Simulation summary

Compound; Space group; Functional; Remark; Formation energy per atom [eV atom⁻¹]
BaIrGa2; #63; DFT-LDA; doubtful: it includes the strain energy of another functional's geometry; -0.52
Cr2FeGa; #71; RPA@r2SCAN; -; -0.04
Ti5Te; #65; r2SCAN meta-GGA; -; -0.22
Tl3As2F9; #164; r2SCAN meta-GGA; -; -2.05